DFT results

Compound & Space group & System & Theory & Remark & Result \\
\hline
orthorhombic ordered W$_{0.5}$Mo$_{0.5}$S$_{2}$ & #38 & Vac$_{S}$ center, 4d site at (0, 0.12, 0.33), at the chemical potential limit giving the lowest defect formation energy & r²SCAN+rVV10 with HSE06 band edges & - & ΔE$_{f}$(q = 0) with the Fermi energy at the VBM 1.76 eV; ΔE$_{f}$(q = -1) with the Fermi energy at the VBM 2.68 eV; ΔE$_{f}$(q = -2) with the Fermi energy at the VBM 4.38 eV; ΔE$_{f}$(q = -3) with the Fermi energy at the VBM 6.67 eV \\
tetragonal aluminum orthotantalate & #109 & O$_{i}$ center, in the growth limit that most favours this defect & r²SCAN with HSE06 band edges & further charges may be stable & ΔE$_{f}$(q = 0) with the Fermi energy at the VBM 3.49 eV; ΔE$_{f}$(q = -2) with the Fermi energy at the VBM 8.00 eV \\
CsTmZnTe3 & Cmcm & Zn on Tm's site, in the growth that favours it most & r²SCAN+rVV10 with HSE06 band edges & further charges may be stable & ΔE$_{f}$(q = +1) with the Fermi energy at the VBM 1.32 eV; ΔE$_{f}$(q = 0) with the Fermi energy at the VBM 1.07 eV; ΔE$_{f}$(q = -1) with the Fermi energy at the VBM 1.53 eV \\
tetragonal Ag$_{2}$CuAsSe$_{4}$ & #82 & Vac$_{Se}$ center, in the growth limit that most favours this defect & r²SCAN+rVV10 with HSE06 band edges & further charges may be stable & ΔE$_{f}$(q = 0) with the Fermi energy at the VBM 0.86 eV \\
tetragonal strontium titanium trioxide & #99 & N$_{O}$ center, 1b site (0.5, 0.5, 0.02), under growth conditions most favorable to the defect & r²SCAN with HSE06 band edges & further charges may be stable; By its imaginary polar vibration the perfect crystal would distort at 0 K, and these numbers are for the undistorted form & ΔE$_{f}$(q = +3) with the Fermi energy at the VBM -1.75 eV; ΔE$_{f}$(q = +2) with the Fermi energy at the VBM -0.75 eV; ΔE$_{f}$(q = +1) with the Fermi energy at the VBM 0.88 eV; ΔE$_{f}$(q = 0) with the Fermi energy at the VBM 2.11 eV; ΔE$_{f}$(q = -1) with the Fermi energy at the VBM 3.43 eV \\
La4Si2O7Se3 & I41/amd & V on La's site, site 16h at 0 0.01 0.33, in the growth that favours it most & r²SCAN with HSE06 band edges & - & ΔE$_{f}$(q = 0) with the Fermi energy at the VBM 1.88 eV; ΔE$_{f}$(q = -1) with the Fermi energy at the VBM 2.93 eV; ΔE$_{f}$(q = -2) with the Fermi energy at the VBM 6.01 eV \\
monoclinic YSbSe$_{3}$ & #11 & F$_{Se}$ center, 2e site, x = 0.1, y = 0.25, z = 0.66, in the growth limit that most favours the defect & r²SCAN+rVV10 with HSE06 band edges & - & ΔE$_{f}$(q = +1) with the Fermi energy at the VBM 0.48 eV; ΔE$_{f}$(q = 0) with the Fermi energy at the VBM 1.27 eV; ΔE$_{f}$(q = -1) with the Fermi energy at the VBM 2.46 eV \\
titanite-type CaAlTaO$_{5}$ & - & Al$_{Ta}$ center, in the growth limit that most favours this defect & r²SCAN with HSE06 band edges & - & ΔE$_{f}$(q = -1) with the Fermi energy at the VBM 4.36 eV; ΔE$_{f}$(q = -2) with the Fermi energy at the VBM 6.34 eV \\